Simulation summary

SrZn2Sb2 (P-3m1), +1.5% biaxial strain in the (0001) plane / r2SCAN meta-GGA / strain along the (0001) plane normal -1.041 %
brucite MgH2O2 (P-3m1), +3% biaxial strain in the (0001) plane / PBE+D3(BJ) / strain along the (0001) plane normal -1.103 %
hexagonal TaCuS<sub>2</sub> (P6<sub>3</sub>mc, no. 186), under biaxial strain of -3% in the (0001) plane / DFT (PBE) / strain along the (0001) plane normal 2.270 %
hcp Mg, under biaxial strain of +3% in the (0001) plane / DFT (PBEsol) / strain along the (0001) plane normal -1.828 %
delafossite AgInO<sub>2</sub>, under biaxial strain of +3.6% in the (0001) plane / DFT (PBEsol) / strain along the (0001) plane normal -2.048 %
trigonal SnSi<sub>3</sub> (P3m1, no. 156), under biaxial strain of +2% in the (0001) plane / r2SCAN meta-GGA / strain along the (0001) plane normal -0.576 %
rhombohedral C (R-3m, no. 166), under biaxial strain of -2.4% in the (0001) plane / rev-vdW-DF2 / strain along the (0001) plane normal -0.658 %
BaHgO2 (R-3m), -1% biaxial strain in the (0001) plane / r2SCAN meta-GGA / strain along the (0001) plane normal 0.652 %
rhombohedral Ge<sub>2</sub>STe (R3m, no. 160), under biaxial strain of +0.75% in the (0001) plane / rev-vdW-DF2 / strain along the (0001) plane normal -0.903 %
wurtzite AlN (P63mc), +0.5% biaxial strain in the (0001) plane / DFT (PBEsol) / strain along the (0001) plane normal -0.301 %
rhombohedral LiNO3 (R-3c), +2.4% biaxial strain parallel to (0001) / DFT (PBEsol) / strain along the (0001) plane normal -1.077 %
rhombohedral ScAlN<sub>2</sub> (R-3m, no. 166), under biaxial strain of -2.4% in the (0001) plane / DFT (PBEsol) / strain along the (0001) plane normal 0.894 %
trigonal Mg<sub>2</sub>CdZn<sub>3</sub>O<sub>6</sub> (P3m1, no. 156), under biaxial strain of +3% in the (0001) plane / DFT (PBE) / strain along the (0001) plane normal -3.210 %
trigonal MgGeN<sub>2</sub> (P3m1, no. 156), under biaxial strain of +0.8% in the (0001) plane / DFT (PBEsol) / strain along the (0001) plane normal -0.389 %
rhombohedral GeSiC<sub>2</sub> (R3m, no. 160), under biaxial strain of +1.6% in the (0001) plane / DFT (PBEsol) / strain along the (0001) plane normal -0.280 %
2H-SnS<sub>2</sub> (P-3m1, no. 164), under biaxial strain of +1% in the (0001) plane / PBE+D3(BJ) / strain along the (0001) plane normal -0.966 %
rhombohedral InAlO<sub>3</sub> (R3m, no. 160), under biaxial strain of -1.5% in the (0001) plane / DFT (PBEsol) / strain along the (0001) plane normal 1.213 %
GaAl2N3 (P3m1), -2% biaxial strain in the (0001) plane / DFT (PBEsol) / strain along the (0001) plane normal 0.831 %
rhombohedral Mo<sub>2</sub>CoNiSi<sub>2</sub> (R-3m, no. 166), under biaxial strain of -1% in the (0001) plane / DFT (PBEsol) / strain along the (0001) plane normal 1.339 %
rhombohedral NaNCO (R3m, no. 160), under biaxial strain of -1% in the (0001) plane / r2SCAN meta-GGA / strain along the (0001) plane normal 0.480 %
trigonal WMoSeTe<sub>3</sub> (P3m1, no. 156), under biaxial strain of -1% in the (0001) plane / rev-vdW-DF2 / strain along the (0001) plane normal 0.477 %
InN, under biaxial strain of +4.5% in the (0001) plane / DFT (PBEsol) / strain along the (0001) plane normal -3.862 %
MgMn4S6 (R-3), -3.6% biaxial strain in the (0001) plane / DFT (PBEsol) / strain along the (0001) plane normal 0.741 %
hexagonal La<sub>2</sub>O<sub>3</sub> (P-3m1, no. 164), under biaxial strain of +1.2% in the (0001) plane / DFT (PBEsol) / strain along the (0001) plane normal -1.565 %